{"compound": "AlZr3N", "space_group": "Cmcm", "method": "r2SCAN", "plasma energy in r2SCAN [eV]": 3.73, "resistivity at 300 K of a square wire 8 nm wide in r2SCAN [μΩ cm]": 21.6, "phonon-limited resistivity at 77 K by Ziman's formula [μΩ cm]": 3.80, "Drude lifetime of the electrons at 300 K in r2SCAN [fs]": 11.1, "rise of the phonon-limited resistivity with temperature at 300 K in r2SCAN [% per K]": 0.389, "ratio of the highest to the lowest resistivity by direction in r2SCAN": 7.54}